Calculated properties

Q: What does r2SCAN shifted to the HSE06 gap with spin–orbit coupling give for YBi3S6 (P21/m)?
A: The computed absorption onset relative to the band gap is 0.27 eV, the absorption threshold for vertical transitions at α = 10 μm⁻¹ is 2.08 eV, the direct optical absorption coefficient α at λ = 589 nm is 11 per μm and the maximum theoretical PV efficiency for a 0.5-micrometer-thick absorber (direct absorption only) is 25.0 %.

Q: What does r2SCAN meta-GGA give for the B2 MnNi (110) surface (Pm-3m)?
A: The surface energy σ is 2.0 J/m^2.

Task: estimate the r2SCAN meta-GGA result for FeNiPd (C2/m).
Answer: resistivity–mean free path product along the worst axis 13.1 ×10⁻¹⁶ Ω m² and current spin polarization 63 %

Q: What does r2SCAN+rVV10 give for Li2USn3Se6 (C2/m)?
A: The average QTAIM atomic volume of Li is 4.3 Å³, the average QTAIM atomic volume of U is 21.0 Å³, the average QTAIM atomic volume of Sn is 23.2 Å³ and the average QTAIM atomic volume of Se is 34.2 Å³.

Task: estimate the r2SCAN meta-GGA result for Ca3TeO6 (P21/c).
Answer: principal EFG component V_zz at the Te site -1.34 ×10²¹ V/m² and quadrupole asymmetry parameter for tellurium 0.65

Q: What does r2SCAN meta-GGA give for ZnGa3As4 (I-42m)?
A: The elastic stiffness C11 is 95.8 GPa, the elastic stiffness C12 is 56.0 GPa, the elastic stiffness C13 is 57.1 GPa, the elastic stiffness C33 is 94.5 GPa, the elastic stiffness C44 is 40.5 GPa and the elastic stiffness C66 is 37.4 GPa.

Task: estimate the r2SCAN+rVV10 result for Tl2ReCl5F (I4mm).
Answer: AFM ordering temperature (T_N) 13 K, MFA critical temperature T_c 33 K, Curie–Weiss θ -78 K, magnon bandwidth 9.6 meV and spin-wave velocity along the fastest direction 7.1 km/s

Q: What does DFT (PBEsol) give for KSbN2 (Fd-3m)?
A: The median optical transition energy is 3.692 eV.

Task: estimate the HSE06 hybrid DFT result for MgBeZn4S6 (Cm) (-2% uniaxial strain along [100]).
Answer: computed band gap 3.8 eV

Task: estimate the DFT (PBEsol) result for Ni2AgGa2 (P-3m1).
Answer: elastic constant C33 267.5 GPa, elastic constant C44 21.36 GPa, isotropic Poisson ratio (VRH) 0.395, longitudinal sound velocity v_l (polycrystalline) 4.574 km/s, aggregate shear-wave velocity V_S 1.909 km/s and Debye characteristic temperature from elastic data 264.6 K

Q: What does r2SCAN with HSE06 band edges give for F on O's site in Na2BeB2O5 (C2/c) (site 8f at 0.17 0.09 0.87)?
A: The (+/-) CTL above the VBM is 4.95 eV and the (+/-) CTL below the CBM is 1.81 eV.

Task: estimate the r2SCAN meta-GGA result for Ca2Sc4As3O2 (I4/mmm).
Answer: elastic shear modulus 53.2 GPa, tensile modulus 134 GPa, lateral contraction ratio ν 0.26, density 4.15 g/cm³, inverse volume compressibility 89.5 GPa and universal elastic anisotropy (A_U) 0.12

Q: What does DFT (PBEsol) give for YZrAs (I4/mmm)?
A: The V/N is 21 A^3/atom.

Task: estimate the r2SCAN meta-GGA result for In9Sn2Bi (P4/mmm).
Answer: ratio of absorption cross-section to particle volume for a small sphere suspended in water at wavelengths of 400 to 700 nm 5.7 μm²/μm³ and ratio of absorption cross-section to particle volume for a small sphere suspended in water at wavelengths of 700 to 1350 nm 1.2 μm²/μm³

Q: What does r2SCAN+U+rVV10 give for Rb2MnPdBr6 (Fm-3m)?
A: The highest nuclear quadrupole resonance frequency of bromine is 125 MHz.

Q: What does r2SCAN meta-GGA give for TiAuAl (F-43m)?
A: The elastic stiffness C11 is 189 GPa, the elastic stiffness C12 is 102 GPa and the elastic stiffness C44 is 77.4 GPa.

Task: estimate the r2SCAN with spin–orbit coupling result for vanadium(IV) selenide (VSe2) (C2/m).
Answer: E_MAE 0.11 meV per magnetic atom, dimensionless magnetic hardness (κ) 2.83, theoretical maximum energy product 8 kJ/m³ and spin magnetization μ₀M 0.20 T

Task: estimate the DFT (PBEsol) result for the CaSc2In3 (110) surface (P4/mmm) (10.1 Å thick).
Answer: surface energy σ 0.9 J/m^2

Q: What does r2SCAN+U give for norrishite (KLiMn2Si4O12)?
A: The elastic shear modulus is 31 GPa and the tensile modulus is 82 GPa.

Task: estimate the r2SCAN+rVV10 result for Rb3K3PbI8 (R-3m).
Answer: abs(C_Q) for K 0.668 MHz, highest nuclear quadrupole resonance frequency of potassium 0.350 MHz, principal EFG component V_zz at the Pb site 0.57 ×10²¹ V/m² and quadrupole asymmetry parameter for lead 0.00

Task: estimate the r2SCAN meta-GGA result for Zr4CuGe (I422).
Answer: width of the energy range where the principal components of Re ε differ in sign 0.00 eV and absorptive part ε_2 of the interband dielectric function averaged from 800 to 2500 nm 42

Task: estimate the r2SCAN meta-GGA result for Se substituting for Ge or Si at the SiO2/Si0.5Ge0.5(001) interface (at a coverage of 1.62 × 10¹⁴ atoms cm⁻²) (remark: another sort of site lies lower; energies inside the oxide are probably several eV too high; a lone dopant may differ; an idealized interface; this method failed its lab check).
Answer: energy at the Ge site in bulk Si0.5Ge0.5 relative to the main interface site 0.73 eV, energy at the Si site in bulk Si0.5Ge0.5 relative to the main interface site 0.86 eV, substitutional impurity energy on the silicon site in the sixth atomic plane of Si0.5Ge0.5, referenced to the principal interface site 0.90 eV, energy of the impurity replacing Ge in the third atomic layer of Si0.5Ge0.5 with respect to the main interface site 0.86 eV, energy of the impurity replacing Si in the third atomic layer of Si0.5Ge0.5 with respect to the main interface site 0.52 eV and solute energy relative to the main interface site (substituted for Ge, second atomic layer on the Si0.5Ge0.5 side) 0.13 eV

Task: estimate the HSE06 hybrid DFT result for AsTe (I4/mmm).
Answer: computed band gap 0.0 eV

Q: What does r2SCAN+rVV10 give for amorphous Ta77Si23 oxide (remark: a learned potential made the glass; this method failed its lab check; its conductivities tend to be low)?
A: The Allen–Feldman (AF) thermal conductivity at T = 300 K is 0.625 W/m·K and the thermal diffusivity D at T = 300 K is 0.303 mm²/s.

Task: estimate the r2SCAN meta-GGA result for BaPt3Ag2 (P6/mmm) (remark: metallic, and in good metals electrons carry most of the heat).
Answer: Pugh ratio (K/G) 2.39, longitudinal elastic wave velocity (v_l) 3.87 km/s, shear-wave speed c_s 2.01 km/s, mean sound velocity v_m 2.25 km/s, T_Debye 246 K and minimal lattice thermal conductivity (k_min) 0.59 W/m·K

Q: What does HSE06 hybrid DFT give for AgNiAuO4 (Imma)?
A: The computed lowest direct bandgap is 0.50 eV.

Q: What does r2SCAN meta-GGA give for YWC2 (Pnma)?
A: The L* value is 74, the CIELAB red-green coordinate a* is 1, the b* coordinate in CIELAB colour space is 3 and the chroma (C*_ab) is 3.

Task: estimate the r2SCAN with spin–orbit coupling result for mobile holes (h⁺) in ZnGa2Se2S2 (C2).
Answer: Seebeck coefficient S at T = 300 K and doping concentration 1e+18 cm⁻³ 495 μV K⁻¹, Seebeck coefficient S at T = 300 K and doping concentration 1e+19 cm⁻³ 303 μV K⁻¹, Seebeck coefficient S at T = 300 K and doping concentration 1e+20 cm⁻³ 149 μV K⁻¹ and Seebeck coefficient S at T = 300 K and doping concentration 1e+21 cm⁻³ 78 μV K⁻¹

Task: estimate the r2SCAN meta-GGA result for Li2B24C (P-4n2).
Answer: average Bader charge of Li 0.86 e, average Bader charge of B 0.02 e and average Bader charge of C -2.26 e

Q: What does r2SCAN meta-GGA give for Hf4Mn3Rh (P2/m) (remark: metallic, and in good metals electrons carry most of the heat)?
A: The Pugh ratio (K/G) is 2.23, the longitudinal elastic wave velocity (v_l) is 3.85 km/s, the shear-wave speed c_s is 2.04 km/s, the mean sound velocity v_m is 2.28 km/s, the T_Debye is 261 K and the minimal lattice thermal conductivity (k_min) is 0.65 W/m·K.

Q: What does r2SCAN+rVV10 shifted to the HSE06 gap give for FrGa3Cl8 (C2/m)?
A: The absorption threshold for vertical transitions at α = 1 μm⁻¹ is 5.17 eV, the computed absorption onset relative to the band gap is 0.11 eV, the absorption threshold for vertical transitions at α = 10 μm⁻¹ is 5.19 eV, the direct optical absorption coefficient α at λ = 589 nm is 0.00 per μm and the maximum theoretical PV efficiency for a 0.5-micrometer-thick absorber (direct absorption only) is 0.0 %.

Q: What does r2SCAN meta-GGA give for V4W5Mo4 (C2/m)?
A: The ε″ (interband, 0.5 eV) is 56, the ε″ (interband, 0.75 eV) is 41, the ε″ (interband, 1 eV) is 39, the ε″ (interband, 1.25 eV) is 37, the ε″ (interband, 1.5 eV) is 32 and the ε″ (interband, 2 eV) is 25.